DFT results

CaAg4P2 [R-3m]
functional: GGA-PBEsol
density of states within about 0.2 eV of the Fermi energy: 0.118 states/eV per atom
GH: 24.53 GPa
E_VRH: 66.88 GPa
second-order elastic constant C11: 144.8 GPa
second-order elastic constant C12: 86.29 GPa
second-order elastic constant C13: 49.26 GPa

Sc7C2Cl10 [C2/m]
functional: r2SCAN meta-GGA
bulk modulus −V(∂P/∂V): 33.8 GPa

AuSn4Sb2 [C2/m]
functional: r²SCAN+rVV10
L* value: 82
colour parameter a*: 2
CIELAB yellow-blue coordinate b*: 1
C*ab: 2

BaRu2B2 [I4/mmm]
functional: r2SCAN meta-GGA
L* value: 68
colour parameter a*: 2
CIELAB yellow-blue coordinate b*: 3
C*ab: 4

NaAgPuBr6 [P-31c]
functional: r²SCAN+rVV10
formation enthalpy: -1.4 eV atom⁻¹

Gd5Sb3 [P63/mcm]
functional: r²SCAN+rVV10
elastic shear modulus: 35.8 GPa
Young's modulus: 91.0 GPa
ν: 0.27
mass density: 8.45 g/cm^3
bulk modulus −V(∂P/∂V): 65.4 GPa
universal elastic anisotropy index: 0.25

wurtzite aluminum nitride, defect pair of a Ga atom occupying an Al lattice site and a vacancy on the Al sublattice (Ga(Al)–V(Al))
functional: r2SCAN meta-GGA
remark: Ga_Al–v_Al can rearrange into a lower defect
lowest calculated energy vs. the NN pair (charge -3, separation 4.37 Å): -0.02 eV

MnNiZn6 [I4/mmm]
functional: PBEsol+DMFT
maximum PM-phase persistent d-shell moment: 2.220 Bohr magnetons
maximum instantaneous local moment of a d shell: 2.716 Bohr magnetons